Simulation summary

Crystal, Space group, System, Method, Result
ilmenite-type MnSnO₃, -, "(0001) face, Mn termination above 3 O, from the bulk band edges", r2SCAN+U, surface electron affinity 3.38 eV
CeSb₂, "Cmce, #64", -, r2SCAN+rVV10, average Ce Bader charge 1.48 e; average Sb Bader charge -0.74 e
Ge₅Si₉C₂, "Pmm2, #25", "gallium dopant on a germanium site (next to 1 C), 1/20 substitution", HSE06, electronic density of states near the Fermi level (within about 0.4 eV) 0.059 states/eV per atom
Ti3CuZn2, P4/mmm, -, r²SCAN, electronic density of states near the Fermi level (within about 0.4 eV) 1.065 states/eV per atom
Sr₅Sb₃, "P6₃/mcm, #193", -, r2SCAN+rVV10, DOS at the Fermi level 0.039 per eV per atom
SrYbZn₂O₄, "P2₁/c, #14", -, r²SCAN, ρ 7.41 g/cm^3; decomposition energy (negative if stable) 124 meV atom⁻¹; cohesive energy (E_coh) 4.60 eV atom⁻¹
YHfGe, "P4/nmm, #129", -, r²SCAN, lowest zone-center optical phonon frequency (negative if imaginary) 106.8 cm^-1
Zr₂WMo₃, "R3̄m, #166", -, r²SCAN, ΔHf -0.13 eV atom⁻¹